Q: What does r2SCAN meta-GGA give for actinium(III) oxide (P-3m1, #164)?
A: The ΔE(VB1–VB2) is 0.06 eV.

Q: What does r2SCAN meta-GGA give for SrCa2PN (P4/mmm, #123)?
A: The ΔE(VB1–VB2) is 0.16 eV.

Q: What does r²SCAN+rVV10 give for MgHgSe2 (Cm)?
A: The ΔE(VB1–VB2) is 0.02 eV.

Task: estimate the r2SCAN meta-GGA result for Ca3Al2N4 (C2/m, #12).
Answer: ΔE(VB1–VB2) 0.37 eV

Task: estimate the r2SCAN meta-GGA result for AgAl2O2(AsO4) (C2/c, #15).
Answer: ΔE(VB1–VB2) 0.00 eV

Q: What does r²SCAN+rVV10 give for C6H4N2S4 (P21/c, #14)?
A: The ΔE(VB1–VB2) is 0.00 eV.

Q: What does r²SCAN+rVV10 give for KHgI (P4/nmm)?
A: The ΔE(VB1–VB2) is 1.09 eV.

Q: What does r²SCAN+rVV10 give for K2PdAs2 (Cmcm, #63)?
A: The ΔE(VB1–VB2) is 0.54 eV.

Task: estimate the r2SCAN meta-GGA result for Cs3AgF6 (I4/mmm, #139).
Answer: ΔE(VB1–VB2) 0.35 eV

Q: What does r²SCAN+rVV10 give for RbKHgSe (F-43m, #216)?
A: The ΔE(VB1–VB2) is 0.37 eV.

Task: estimate the r2SCAN meta-GGA result for RbAgSO4 (P31c, #159).
Answer: ΔE(VB1–VB2) 0.00 eV

Task: estimate the r2SCAN meta-GGA result for BiCuO2 (Immm, #71).
Answer: ΔE(VB1–VB2) 0.38 eV

Task: estimate the r2SCAN meta-GGA result for silicon (P2221, #17).
Answer: ΔE(VB1–VB2) 0.19 eV

Q: What does r²SCAN+rVV10 give for BaYAgTe2S (Cmcm, #63)?
A: The ΔE(VB1–VB2) is 0.03 eV.

Task: estimate the r2SCAN meta-GGA result for SrYON (Pbcm, #57).
Answer: ΔE(VB1–VB2) 0.19 eV

Task: estimate the r2SCAN meta-GGA result for Ag3HfF7 (Cm, #8).
Answer: ΔE(VB1–VB2) 0.02 eV

Q: What does r2SCAN meta-GGA give for delafossite copper gallium oxide (R-3m, #166)?
A: The ΔE(VB1–VB2) is 0.71 eV.

Q: What does r2SCAN meta-GGA give for rutile SnO2 (P42/mnm)?
A: The ΔE(VB1–VB2) is 0.63 eV.

Q: What does r²SCAN+rVV10 give for Cs2TlAs (Amm2, #38)?
A: The ΔE(VB1–VB2) is 0.43 eV.

Q: What does r2SCAN meta-GGA give for BiGaO3 (P21/c, #14)?
A: The ΔE(VB1–VB2) is 0.00 eV.

Task: estimate the r2SCAN meta-GGA result for Ba2P2TeO9 (P-1, #2).
Answer: ΔE(VB1–VB2) 0.08 eV

Q: What does r²SCAN+rVV10 give for C12H8BrCuN2 (P-1, #2)?
A: The ΔE(VB1–VB2) is 0.24 eV.

Task: estimate the r2SCAN meta-GGA result for ThAgAsO (P4/nmm).
Answer: ΔE(VB1–VB2) 0.00 eV

Task: estimate the r2SCAN meta-GGA result for silver(I) molybdate (Cm, #8).
Answer: ΔE(VB1–VB2) 0.12 eV

Q: What does r2SCAN meta-GGA give for Pr4NS3Cl3 (P63mc)?
A: The ΔE(VB1–VB2) is 0.00 eV.

Task: estimate the r2SCAN meta-GGA result for CaCeY2N4 (P2/m, #10).
Answer: ΔE(VB1–VB2) 0.00 eV

Q: What does r2SCAN meta-GGA give for Cs2Pt(SeO3)2 (C2/m)?
A: The ΔE(VB1–VB2) is 0.29 eV.

Task: estimate the r2SCAN meta-GGA result for TlSbO4 (Cmmm, #65).
Answer: ΔE(VB1–VB2) 0.00 eV

Task: estimate the r²SCAN+rVV10 result for AuAlSe2 (P42/m, #84).
Answer: ΔE(VB1–VB2) 0.33 eV

Q: What does r²SCAN+rVV10 give for NaSrI2Br (P21/m)?
A: The ΔE(VB1–VB2) is 0.00 eV.

Task: estimate the r²SCAN+rVV10 result for C8H20AlN3 (P-1, #2).
Answer: ΔE(VB1–VB2) 0.15 eV

Task: estimate the r²SCAN+rVV10 result for C10H14 (P21/c, #14).
Answer: ΔE(VB1–VB2) 0.37 eV